According to r²SCAN, hexagonal Ba$_3$SbBO$_3$ [P6$_3$/mmc] has a net magnetisation per formula unit of 0.00 μ_B.
According to r²SCAN, orthorhombic GaY$_3$Ge [Pnma] has a total magnetization of 0.51 μB per formula unit.
At the r²SCAN level, monoclinic CrNaGeS$_4$ [Pm] shows a total magnetic moment of 0.00 μB per formula unit.
According to r²SCAN, orthorhombic TiCsF$_4$ [Cmmm] (remark: the magnetic order is undecided) has a magnetic moment of 0.00 μB per formula unit.
According to r2SCAN+rVV10, triclinic NbNaOBr$_4$ [P1] has a magnetic moment of 0.00 μB per formula unit.
According to GGA-PBEsol, cubic Co$_3$Ge [Pm$\bar{3}$m] has a total spin moment per formula unit of 2.60 μB.
At the r²SCAN level, triclinic Zn$_2$Ag$_{13}$ [P$\bar{1}$] shows a total magnetization of 0.00 μB per formula unit.
At the r²SCAN level, Al6IrO12 [R-3] shows a net moment per formula unit of 0.00 μB.